DFT results

r²SCANh predicts that a neutral vacant zinc site (site 2 of 2) in MgZn3Si2O8 (C2, No. 5) (28 atoms/cell) has a computed widest band gap in the vicinity of the Fermi level of 4.014 eV, a total magnetization of the cell of 2 μB and a highest spin moment of any atom of 0.386 μB. r²SCAN+rVV10 predicts that La3N2Cl3 (Cmcm, No. 63) has a V/N of 22 Å³ per atom. r²SCAN+U gives Fr2PuO2Cl4 (C2/m, No. 12) a V/N of 31 Å³ per atom. DFT-r2SCAN predicts that LaCu2In2 intermetallic (C2/m, No. 12) has a mean net atomic charge of La from Bader analysis of 1.48 e, a mean net atomic charge of Cu from Bader analysis of -0.56 e and a mean net atomic charge of In from Bader analysis of -0.18 e. DFT-HSE06 predicts that the cesium promethium bismuth sulfide Cs4Pm3BiS8 (R-3m, No. 166) (remark: 4f levels left out) has a computed Eg (with SOC) of 2.86 eV. DFT-r2SCAN gives the thallium cobalt niobium selenide TlCoNbSe3 (P21/m, No. 11) a Co spin moment magnitude (with SOC) of 1.66 μB and a Nb spin moment magnitude (with SOC) of 0.46 μB. r²SCAN-L predicts that HfSnPtS6 (P3m1) (remark: doubtful: it includes the strain energy of another functional's geometry) has a heat of formation of -0.9 eV per atom. r²SCAN+rVV10 gives melt-quenched amorphous Al0.77La0.23O1.018N0.321 (remark: a learned potential made the glass) a harmonic cV at 500 K of 0.677 J g⁻¹ K⁻¹ and a harmonic cV at 600 K of 0.709 J g⁻¹ K⁻¹. r²SCAN with HSE06 band edges predicts that interstitial Ge in kyanite-type Al2GeO5 (P-1) (remark: further charges may be stable) has a PL FWHM (300 K, hole capture, initial charge +2) of 0.81 eV. r²SCAN with HSE06 band edges gives interstitial oxygen in beta-magnesium diphosphate (C2/m, No. 12) a (-1/-2) defect level above the top of the valence band of 2.98 eV and a (-1/-2) defect level below the bottom of the conduction band of 4.51 eV. DFT-r2SCAN gives TaAu2 intermetallic (I4/mmm, No. 139) a heat of formation of -0.1 eV per atom. DFT-r2SCAN gives monoclinic Cu2SiS3 (Cc, No. 9) a F_vib including zero-point energy at 50 K of 45 meV/atom, a F_vib including zero-point energy at 100 K of 42 meV/atom, a F_vib including zero-point energy at 200 K of 27 meV/atom, a F_vib including zero-point energy at 298 K of 2 meV/atom, a F_vib including zero-point energy at 600 K of -112 meV/atom and a F_vib including zero-point energy at 1000 K of -323 meV/atom. r²SCAN+D3(BJ) predicts that NbW3Se6Te2 (P-6m2, No. 187) (uniaxially strained by -0.8% along [1-100]) has a mean lateral strain ε_lat of 0.336 %. r²SCAN+rVV10 gives amorphous Al56Lu33Ti11 oxide (remark: a learned potential made the glass) a harmonic cV at 100 K of 0.160 J g⁻¹ K⁻¹, a harmonic cV at 150 K of 0.252 J g⁻¹ K⁻¹, a harmonic cV at 200 K of 0.329 J g⁻¹ K⁻¹, a harmonic cV at 250 K of 0.390 J g⁻¹ K⁻¹, a harmonic cV at 300 K of 0.436 J g⁻¹ K⁻¹ and a harmonic cV at 400 K of 0.498 J g⁻¹ K⁻¹. DFT-PBEsol predicts that SrRhCoSnSi (Imm2, No. 44) has a lattice constant a of 4.134 Å, a lattice constant b of 4.137 Å, a cell length c of 11.06 Å, a mass per unit volume of 6.955 g/cm^3 and an average nearest-neighbor distance ⟨dNN⟩ of 2.546 Å. DFT-r2SCAN gives TaNb14Ru intermetallic (P4/mmm, No. 123) a heat of formation of -0.1 eV per atom. r²SCAN+D3(BJ) predicts that Ba3Ta2O8 (R-3m) has a computed band gap of 5.2 eV. DFT-PBEsol gives Li3SbSe2Te2 (Cmm2, No. 35) a heat of formation of -0.5 eV per atom. DFT-r2SCAN gives strontium zincate (P3121, No. 152) (remark: signs depend on the cell's orientation) a SHG coefficient d11 of 3.09 pm/V. SevenNet-0 (machine-learned potential) gives the hafnium titanium nitride Hf3TiN (Pm-3m, No. 221) a heat of formation of -0.8 eV per atom. r²SCAN+SOC gives CB electrons in calcium borohydride borate (Cmc21, No. 36) a thermoelectric power at 600 K and a carrier density of 1e+18 cm⁻³ of -582 μV K⁻¹, a thermoelectric power at 600 K and a carrier density of 1e+19 cm⁻³ of -385 μV K⁻¹, a thermoelectric power at 600 K and a carrier density of 1e+20 cm⁻³ of -198 μV K⁻¹ and a thermoelectric power at 600 K and a carrier density of 1e+21 cm⁻³ of -61 μV K⁻¹. DFT-r2SCAN gives LaYRh4Sn2 intermetallic (P-6m2, No. 187) a minimum Rh–Sn interatomic distance of 2.67 Å, a minimum Y–Rh interatomic distance of 2.97 Å and a minimum La–Rh interatomic distance of 3.08 Å. PBEsol+D3(BJ) predicts that the rubidium silver gallium fluoride RbAgGaF6 (C2, No. 5) (remark: doubtful: the average over energy may be far from the value at the Fermi level itself, and can even change the other way) has a density of states within about 0.2 eV of the Fermi energy of 0.646 states/eV per atom. DFT-r2SCAN gives YRhIn4Ga intermetallic (P4/mmm, No. 123) a modulus of rigidity (G) of 41.2 GPa, an elastic modulus (E) of 106 GPa, a lateral contraction ratio ν of 0.28, a mass per unit volume of 7.80 g/cm^3, a modulus of hydrostatic compression of 80.0 GPa and an AU of 0.16. r²SCAN+rVV10 predicts that K6H2Cl3F (C2/m, No. 12) has an energy above the hull (EAH) of 26 meV/atom, an atomisation energy per atom of 2.97 eV per atom and a mass per unit volume of 1.97 g/cm^3. WC gives LaYO3 (R-3) (R-3 order with 50% unlike pairs) (remark: doubtful: it includes the strain energy of another functional's geometry) a heat of formation of -3.6 eV per atom. DFT-r2SCAN predicts that Mg3WO6 (R-3) has a computed minimum direct energy gap of 3.84 eV and a computed Eg (with SOC) of 3.66 eV. DFT-PBEsol predicts that the cesium yttrium selenide CsYSe2 (R-3m, No. 166) (in the unit cell of CsLaSe2) has a softest optical mode frequency at q = 0 (negative if unstable) of 47.03 cm⁻¹, a relative permittivity εr (electronic contribution, averaged over directions) of 5.493, an orientationally averaged refractive index in the long-wavelength limit of 2.344 and an optical anisotropy Δn (ne − no) of -0.257. r²SCAN+D3(BJ) predicts that the lithium scandium iodide LiScI4 (P2/m, No. 10) has a softest optical mode frequency at q = 0 (negative if unstable) of 51.03 cm⁻¹. r²SCAN+rVV10 gives Au(001) on VSi2(11−21) (C40 structure) an interface separation energy of 2.63 J/m², an adhesion energy Wad (capped at twice the metal's surface energy) of 2.63 J/m², a Young's contact angle of 28 deg and an equilibrium interfacial distance d0 of 1.87 Å. DFT-r2SCAN predicts that the cesium barium uranium sulfide Cs2Ba2US6 (C2/m, No. 12) has a r2SCAN band gap without spin-orbit coupling of 1.27 eV. DFT-r2SCAN predicts that Sr5Pd2In intermetallic (I4/mcm, No. 140) has a Sr 4d partial density of states at the Fermi level per eV per Sr atom of 0.27, a Pd 4d partial density of states at the Fermi level per eV per Pd atom of 0.045, an In 5s partial density of states at the Fermi level per eV per In atom of 0.033 and an In 5p partial density of states at the Fermi level per eV per In atom of 0.36.